{"compound": "monoclinic Cs2Cu3ZrF12", "space_group": "P21/m", "method": "DFT (r2SCAN)", "formation enthalpy [eV atom⁻¹]": -2.77}
{"compound": "Nb2VO5", "space_group": "P-1", "method": "r²SCAN+U", "formation enthalpy [eV atom⁻¹]": -2.65}
{"compound": "cubic V6CuPd", "space_group": "Pm-3", "method": "DFT (r2SCAN)", "formation enthalpy [eV atom⁻¹]": -0.06}
{"compound": "orthorhombic AlSBr", "space_group": "Pmn21", "method": "BEEF-vdW", "formation enthalpy [eV atom⁻¹]": -1.25}
{"compound": "monoclinic Ag3PdSc3O8", "space_group": "C2/m", "method": "DFT (r2SCAN)", "formation enthalpy [eV atom⁻¹]": -2.03}
{"compound": "CdI2-type HfTe2", "method": "DFT-LDA", "formation enthalpy [eV atom⁻¹]": -0.81}
{"compound": "monoclinic Ca3Zn3In", "space_group": "C2/m", "method": "DFT (r2SCAN)", "formation enthalpy [eV atom⁻¹]": -0.33}
{"compound": "cubic Fr2NbBr6", "space_group": "Fm-3m", "method": "r²SCAN+SOC", "remark": "doubtful: it includes the strain energy of another functional's geometry", "formation enthalpy [eV atom⁻¹]": -1.65}
{"compound": "monoclinic Y4MnSe7", "space_group": "Cm", "method": "r²SCAN+rVV10", "formation enthalpy [eV atom⁻¹]": -1.96}
{"compound": "monoclinic KLiCdS2", "space_group": "P2/c", "method": "DFT (PBEsol)", "formation enthalpy [eV atom⁻¹]": -0.94}
{"compound": "reidite (ZrSiO4)", "expt.": "ZrSiO4 (zircon, I41/amd): formation enthalpy = -2031.5 kJ/mol, or -3.5092 eV/atom (298 K)", "method": "DFT-LDA", "remark": "doubtful: it includes the strain energy of another functional's geometry", "formation enthalpy [eV atom⁻¹]": -3.60}
{"compound": "orthorhombic Rb2NaFeO3", "space_group": "Cmme", "method": "r²SCAN+U", "formation enthalpy [eV atom⁻¹]": -1.64}
{"compound": "Mn3FeZn2Al2", "space_group": "Fmmm", "method": "MACE-MPA-0 (machine-learned potential)", "formation enthalpy [eV atom⁻¹]": -0.14}
{"compound": "trigonal NaLi2LaBi2", "space_group": "P-3m1", "method": "DFT (r2SCAN)", "formation enthalpy [eV atom⁻¹]": -0.88}
{"compound": "monoclinic K2HSI", "space_group": "P21/m", "method": "TM", "formation enthalpy [eV atom⁻¹]": -1.19}
{"compound": "HfZrPd6", "space_group": "P63/mmc", "method": "DFT (r2SCAN)", "formation enthalpy [eV atom⁻¹]": -0.87}
{"compound": "monoclinic ZrVSbO7", "space_group": "P21/m", "method": "r²SCAN+rVV10", "formation enthalpy [eV atom⁻¹]": -2.55}
{"compound": "orthorhombic Cr3Co5", "space_group": "Cmmm", "method": "DFT (r2SCAN)", "formation enthalpy [eV atom⁻¹]": 0.17}
{"compound": "orthorhombic BiAlPAs", "space_group": "Pmm2", "method": "DFT (r2SCAN)", "formation enthalpy [eV atom⁻¹]": -0.08}
{"compound": "1T-VTe2", "space_group": "P-3m1", "method": "rev-vdW-DF2", "formation enthalpy [eV atom⁻¹]": -0.30}
{"compound": "rhombohedral Sn5ZnS3Se3", "space_group": "R3", "method": "r²SCAN+rVV10+SOC", "formation enthalpy [eV atom⁻¹]": -0.30}
{"compound": "monoclinic C8H16N2O4", "space_group": "P21/c", "method": "r²SCAN+rVV10", "formation enthalpy [eV atom⁻¹]": -0.27}
{"compound": "Ni3Pd2Ga10", "space_group": "R-3m", "method": "DFT (r2SCAN)", "formation enthalpy [eV atom⁻¹]": -0.36}
{"compound": "rhombohedral Tl2MnGeBr6", "space_group": "R-3", "method": "r²SCAN+U+rVV10", "formation enthalpy [eV atom⁻¹]": -0.91}